First-principles data

Compound	Space group	System	Functional	Remark	Result
Mg2NF	I41/amd	-	SevenNet-l3i5 (machine-learned potential)	-	formation enthalpy -1.8 eV atom⁻¹
Sc2ZrN	Immm	-	AM05	doubtful: it includes the strain energy of another functional's geometry	formation enthalpy -0.9 eV atom⁻¹
Sr2FeZrO6	P4/mmm	-	r²SCAN+U	-	PDOS(E_F) of strontium 4d orbitals per eV per atom of Sr 0.001; PDOS(E_F) of iron 3d orbitals per eV per atom of Fe 0.13; PDOS(E_F) of zirconium 4d orbitals per eV per atom of Zr 0.011; PDOS(E_F) of oxygen 2p orbitals per eV per atom of O 0.074
amorphous O-La-Si (18.2 at.% La and 18.2 at.% Si, balance O)	-	Ce_La defect	DFT-HSE06	this method missed its lab check; a learned potential made the glass	spread (1σ) across sites of the vertical defect level above E_v for charge +1 to 0 0.49 eV; spread (1σ) across sites of the vertical defect level above E_v for charge 0 to +1 0.41 eV
CaNi2P4	I4/mmm	-	DFT-r2SCAN	-	interband ε_2 at 0.5 eV 36; interband ε_2 at 0.75 eV 22; interband ε_2 at 1 eV 14; interband ε_2 at 1.25 eV 11; interband ε_2 at 1.5 eV 14; interband ε_2 at 2 eV 13
Rh4Zn2SnGe	P4/mmm	-	DFT-r2SCAN	-	formation enthalpy -0.5 eV atom⁻¹
Ag2HgGeS4	I-42m	(001) plane strained biaxially by -1%	DFT-r2SCAN	-	volume 23 Å3/atom
nickel germanate	Fd-3m	-	DFT-PBEsol	-	net magnetization 0.6 μB per atom
RbErS2	R-3m	-	r²SCAN+rVV10	-	EFG V_zz (Rb) -7.43 ×10²¹ V/m²; Rb quadrupolar asymmetry parameter η_Q 0.00; Rb quadrupolar coupling constant C_Q (absolute value) 24.0 MHz; frequency of the uppermost Rb NQR line 12.0 MHz; EFG V_zz (S) -0.173 ×10²¹ V/m²; S quadrupolar asymmetry parameter η_Q 0.00
ZnSi3ON4	C2/m	temperature: 300, grain: 20	DFT-r2SCAN	-	max. principal κ_L (300 K, BTE, r2SCAN) 48.24 W m-1 K-1; directionally averaged lattice thermal conductivity κ_l at room temperature for a monoisotopic composition (Peierls–Boltzmann equation, r2SCAN) 35.20 W m-1 K-1; four-phonon (4ph) share of scattering among the phonons responsible for heat transport at room temperature from the Peierls–Boltzmann equation in r2SCAN 6.9 %; Λ_50 at room temperature (phonon BTE, r2SCAN) 198.3 nm; aa component of the lattice thermal conductivity tensor at room temperature (BTE with r2SCAN force constants) 20.74 W m-1 K-1; lattice thermal conductivity along the b axis at room temperature (BTE, r2SCAN) 48.24 W m-1 K-1
K3Tl3CaI8	R-3m	-	r²SCAN+rVV10	-	volume 45 Å3/atom
RbMnPaS3	Cmcm	-	r²SCAN+rVV10	-	DOS at the Fermi level (SOC included) 0.19 per eV per atom
InSiS3	P-31m	holes	HSE06 with spin–orbit coupling	-	Seebeck coefficient at 600 K and a carrier concentration of 1e+18 cm⁻³ 700 μV/K; Seebeck coefficient at 600 K and a carrier concentration of 1e+19 cm⁻³ 502 μV/K; Seebeck coefficient at 600 K and a carrier concentration of 1e+20 cm⁻³ 304 μV/K; Seebeck coefficient at 600 K and a carrier concentration of 1e+21 cm⁻³ 116 μV/K
Ti3C2N	P-3m1	-	DFT-r2SCAN	-	incompressibility 274 GPa
Li3YSc2S3Te3	P31m	(10-10) plane strained biaxially by +1.6%	DFT-HSE06	without LO-TO splitting	highest Γ-point phonon frequency 357 cm⁻¹
Sc3Sn7	Cmmm	-	DFT-r2SCAN	-	incompressibility 68 GPa